Calculated properties

crystal	space group	case	method	remark	result
Ba2UMnS5O	I4mm	-	HSE06	-	calculated band-gap energy 1.62 eV
Fd-3m Bi2Ir2O7(100) on P41212 SiO2(001)	-	-	r2SCAN+rVV10 with HSE06 band edges	this method failed a lab check: a barrier's change between two metals on one substrate	Schottky barrier to the conduction band 3.17 eV; Schottky barrier to the valence band 4.39 eV
ScZr2B4N	R3m	-	r2SCAN	-	compression modulus 230 GPa
TiAl(101) on SrF2(111) (fluorite structure)	-	-	r2SCAN+rVV10 with HSE06 band edges	-	Schottky barrier to the conduction band 2.86 eV
MgS3Sn	R-3, no. 148	-	rev-vdW-DF2	-	m_h* (harmonic average over directions) 0.808 m₀
Cs3SrPu2Cl9	P-3m1	-	r2SCAN+rVV10	-	formation energy per atom -2.41 eV/atom
FO4RhS	P-1, no. 2	-	r2SCAN	-	first-neighbor distance r(S–O) 1.48 Å; first-neighbor distance r(Rh–F) 1.98 Å
C22H24N4NiO8	P-1, no. 2	-	r2SCAN+rVV10	-	bulk modulus 17.8 GPa
Ag2Al2Ca	I4/mmm, no. 139	-	r2SCAN	-	elastic stiffness C11 82.8 GPa; elastic stiffness C12 54.6 GPa; elastic stiffness C13 62.9 GPa; elastic stiffness C33 101 GPa; elastic stiffness C44 27.3 GPa; elastic stiffness C66 27.2 GPa
AgCuRh4	Amm2, no. 38	-	r2SCAN	-	formation energy per atom 0.22 eV/atom
orthorhombic InLiS2	-	electron carriers	r2SCAN + spin-orbit coupling	-	Seebeck coefficient at 600 K and a carrier concentration of 1e+18 cm⁻³ -448 μV/K; Seebeck coefficient at 600 K and a carrier concentration of 1e+19 cm⁻³ -254 μV/K; Seebeck coefficient at 600 K and a carrier concentration of 1e+20 cm⁻³ -96 μV/K
B4Ir2Ti	Immm, no. 71	-	r2SCAN	doubtful: it includes the strain energy of another functional's geometry	formation energy per atom -0.53 eV/atom